{"formula": "Pt7Al", "sg": "Fm-3m", "xc": "r2SCAN", "energy above the convex hull [meV atom⁻¹]": 27, "cohesive energy (E_coh) [eV atom⁻¹]": 5.77, "electronic density of states at the Fermi level N(E_F) [per eV per atom]": 1.16, "bare linear specific-heat coefficient γ_b [mJ/(mol K²)]": 21.84, "density ρ [g/cm^3]": 19.2, "E_form (SOC) [eV atom⁻¹]": -0.347}
{"formula": "Y4CTe3", "sg": "Cmmm, #65", "xc": "r2SCAN+rVV10", "energy above the convex hull [meV atom⁻¹]": 33, "cohesive energy (E_coh) [eV atom⁻¹]": 5.40, "electronic density of states at the Fermi level N(E_F) [per eV per atom]": 0.32, "bare linear specific-heat coefficient γ_b [mJ/(mol K²)]": 6.08, "density ρ [g/cm^3]": 6.00, "E_form (SOC) [eV atom⁻¹]": -1.317}
{"formula": "NiPtCu", "sg": "P4/nmm", "xc": "r2SCAN", "energy above the convex hull [meV atom⁻¹]": 44, "cohesive energy (E_coh) [eV atom⁻¹]": 4.83, "electronic density of states at the Fermi level N(E_F) [per eV per atom]": 0.55, "bare linear specific-heat coefficient γ_b [mJ/(mol K²)]": 3.90, "density ρ [g/cm^3]": 14.01, "E_form (SOC) [eV atom⁻¹]": -0.084}
{"formula": "Sc2MgAu", "sg": "P4/mmm, #123", "xc": "r2SCAN", "energy above the convex hull [meV atom⁻¹]": 73, "cohesive energy (E_coh) [eV atom⁻¹]": 3.76, "electronic density of states at the Fermi level N(E_F) [per eV per atom]": 0.77, "bare linear specific-heat coefficient γ_b [mJ/(mol K²)]": 7.20, "density ρ [g/cm^3]": 6.17, "E_form (SOC) [eV atom⁻¹]": -0.483}
{"formula": "Sr2AuIn7", "sg": "P-4m2, #115", "xc": "r2SCAN", "energy above the convex hull [meV atom⁻¹]": 42, "cohesive energy (E_coh) [eV atom⁻¹]": 2.83, "electronic density of states at the Fermi level N(E_F) [per eV per atom]": 0.25, "bare linear specific-heat coefficient γ_b [mJ/(mol K²)]": 6.0, "density ρ [g/cm^3]": 7.03, "E_form (SOC) [eV atom⁻¹]": -0.453}
{"formula": "ScRhGa2", "sg": "Cmcm, #63", "xc": "r2SCAN", "energy above the convex hull [meV atom⁻¹]": 25, "cohesive energy (E_coh) [eV atom⁻¹]": 4.60, "electronic density of states at the Fermi level N(E_F) [per eV per atom]": 0.57, "bare linear specific-heat coefficient γ_b [mJ/(mol K²)]": 5.40, "density ρ [g/cm^3]": 7.22}
{"formula": "LaAu", "sg": "Cmcm, #63", "xc": "r2SCAN", "energy above the convex hull [meV atom⁻¹]": 0.0, "cohesive energy (E_coh) [eV atom⁻¹]": 4.58, "electronic density of states at the Fermi level N(E_F) [per eV per atom]": 0.63, "bare linear specific-heat coefficient γ_b [mJ/(mol K²)]": 2.98, "density ρ [g/cm^3]": 10.06, "E_form (SOC) [eV atom⁻¹]": -0.929}
{"formula": "Mn2Si", "sg": "P6_3/mmc, #194", "xc": "r2SCAN", "energy above the convex hull [meV atom⁻¹]": 90, "cohesive energy (E_coh) [eV atom⁻¹]": 3.97, "electronic density of states at the Fermi level N(E_F) [per eV per atom]": 0.34, "bare linear specific-heat coefficient γ_b [mJ/(mol K²)]": 2.43, "density ρ [g/cm^3]": 6.05, "measured": "Mn2Si (phase not stated): density = 6.2 g/cm³ (288 K)"}